{"formula": "monoclinic Ba3TaO6", "sg": "No. 12", "xc": "r²SCAN", "free-carrier plasma frequency [eV]": 0.78, "square root of the mean-square Fermi velocity [×10⁵ m/s]": 0.96, "bulk resistivity × electron mean free path [×10⁻¹⁶ Ω m²]": 84.4, "minimum unscreened plasma frequency [eV]": 0.65, "ω_p,max [eV]": 0.97, "product of resistivity and electron mean free path along the most favourable axis [×10⁻¹⁶ Ω m²]": 59.3}
{"formula": "chalcopyrite MgSnSb2", "xc": "r²SCAN", "temperature derivative of the energy gap at room temperature [meV/K]": -0.41, "zero-point renormalization of the band gap [meV]": -42, "total bandgap shift (zero-point + thermal) at room temperature [meV]": -138, "band gap shift ΔE_g at room temperature relative to 0 K [meV]": -96, "average electronic permittivity ε_el": 11.90}
{"formula": "Cu2GeTe3", "sg": "Imm2", "xc": "PBEsol + spin-orbit coupling", "ω_p [eV]": 1.5, "square root of the mean-square Fermi velocity [×10⁶ m/s]": 0.39, "electron–phonon coupling-weighted log-average phonon energy ħω_log [meV]": 8.3, "Allen–Dynes root-mean-square phonon frequency ω_2 [meV]": 14, "λ⟨ω²⟩ [meV²]": 29, "phonon energy ħω where cumulative λ(ω) reaches λ/2 [meV]": 7.1}
{"formula": "orthorhombic ZrTaW", "sg": "No. 74", "xc": "PET-OMAD-S (machine-learned potential)", "B_0 [GPa]": 170}
{"formula": "LaMg3Ir", "sg": "P21/m", "xc": "r²SCAN", "remark": "metallic, and in good metals electrons carry most of the heat", "bulk-to-shear modulus ratio": 2.58, "longitudinal wave speed c_L [km/s]": 3.70, "transverse elastic wave velocity v_t [km/s]": 1.87, "Debye-averaged speed of sound [km/s]": 2.10, "Debye temperature (Θ_D) [K]": 218, "amorphous limit of the lattice thermal conductivity [W/m-K]": 0.51}
{"formula": "Sr4PdIn3", "sg": "Pmm2", "xc": "r²SCAN", "absorptive part of the interband relative permittivity at 3 eV": 6.0, "absorptive part of the interband relative permittivity at 5 eV": 3.9}
{"formula": "hexagonal Hf5Zr", "sg": "No. 189", "xc": "r²SCAN", "free-carrier plasma frequency [eV]": 3.84, "square root of the mean-square Fermi velocity [×10⁵ m/s]": 4.50, "bulk resistivity × electron mean free path [×10⁻¹⁶ Ω m²]": 15.6, "minimum unscreened plasma frequency [eV]": 3.73, "ω_p,max [eV]": 4.06, "product of resistivity and electron mean free path along the most favourable axis [×10⁻¹⁶ Ω m²]": 12.9}
{"formula": "tetragonal MgWRh6", "sg": "No. 123", "xc": "r²SCAN", "occupation n_5d per W atom": 4.7, "barycentre of the filled part of the W 5d band referenced to the Fermi energy [eV]": -3.37, "occupation n_4d per Rh atom": 8.3, "barycentre of the filled part of the Rh 4d band referenced to the Fermi energy [eV]": -2.81}
{"formula": "SnHPO4", "sg": "P21/c", "case": "O vacancy, site 4e at 0.49 0.08 0.77, in equilibrium with the phases into which the crystal would decompose", "xc": "r2SCAN+rVV10 with HSE06 band edges", "remark": "further charges may be stable", "formation energy ΔE_f with the Fermi level at the center of the bandgap [eV]": 0.41}
{"formula": "orthorhombic Rb2ZnH4", "sg": "No. 62", "case": "(0 1 0)-oriented surface", "xc": "r²SCAN", "surface energy γ [J/m2]": 0.27}
{"formula": "monoclinic Rb3DyTm2O6", "sg": "No. 12", "xc": "r²SCAN", "electron effective mass [m₀]": 0.58}
{"formula": "cubic Xe(110)/chalcopyrite AgGaTe2(110) stack", "xc": "r2SCAN+rVV10", "separation work [J/m2]": 0.180, "shortest interatomic distance across the interface [Å]": 3.86, "interfacial dipole [eV]": -0.216}
{"formula": "ZrIr4Ga3", "sg": "P4/mmm", "xc": "r²SCAN", "occupation n_4p per Ga atom": 2.2, "barycentre of the filled part of the Ga 4p band referenced to the Fermi energy [eV]": -4.83}
{"formula": "tetragonal ZnY2Sc", "sg": "No. 123", "xc": "GGA-PBEsol", "average volume per atom [Å³ per atom]": 24.7}
{"formula": "monoclinic Ag2TaF8", "sg": "No. 12", "xc": "r2SCAN+rVV10", "remark": "has imaginary modes", "maximum imaginary frequency in the phonon spectrum (given as negative) [cm⁻¹]": -61}
{"formula": "rhombohedral KScSeTe", "sg": "No. 160", "xc": "CAM-B3LYP", "computed band gap [eV]": 4.36}
{"formula": "orthorhombic MgPdAu6", "sg": "No. 69", "xc": "r²SCAN", "free-carrier plasma frequency [eV]": 7.12, "square root of the mean-square Fermi velocity [×10⁵ m/s]": 10.5, "bulk resistivity × electron mean free path [×10⁻¹⁶ Ω m²]": 10.5, "minimum unscreened plasma frequency [eV]": 6.61, "ω_p,max [eV]": 7.60, "product of resistivity and electron mean free path along the most favourable axis [×10⁻¹⁶ Ω m²]": 9.35}
{"formula": "CuPd(110)–Hf-terminated SrHfO3(101) interface", "xc": "r2SCAN+rVV10 with HSE06 band edges", "barrier height Φ_Bn [eV]": 3.12}
{"formula": "CuSn", "sg": "P6/mmm", "xc": "WC", "N(E) within ~0.2 eV of E_F [states/eV per atom]": 0.403}
{"formula": "Ta0.54Ti0.36Bi0.1O2.22 glass", "xc": "r2SCAN+rVV10", "remark": "a learned potential made the glass", "constant-volume specific heat (harmonic approximation, 500 K) [kJ/(kg K)]": 0.413, "constant-volume specific heat (harmonic approximation, 600 K) [kJ/(kg K)]": 0.427}
{"formula": "HfVBr6", "sg": "P-31m", "xc": "r2SCAN+U", "ΔE_f [eV atom⁻¹]": -1.44}
{"formula": "orthorhombic Mg2Zn2In3", "sg": "No. 65", "xc": "r²SCAN", "unscreened intraband plasma energy [eV]": 7.61, "smallest principal Drude plasma energy ħω_p [eV]": 6.84, "lowest volume plasmon energy E_p [eV]": 11.42, "plasmonic quality factor −ε_1/ε_2 at 633 nm": 1.3, "solar absorptance at zero transmittance [%]": 16, "visible light transmission (VLT) through a 10 nm film [%]": 13}
{"formula": "tetragonal Sc4SnTe3", "sg": "No. 139", "xc": "r2SCAN+rVV10", "volume-normalized absorption cross section of a small nanosphere in water (400–700 nm) [μm²/μm³]": 17, "volume-normalized absorption cross section of a small nanosphere in water (700–1350 nm) [μm²/μm³]": 9.9}
{"formula": "Ca3Ni4In4", "sg": "I-43m", "case": "(110) surface, ending in In over 2 Ca", "xc": "r²SCAN", "work function [eV]": 3.44}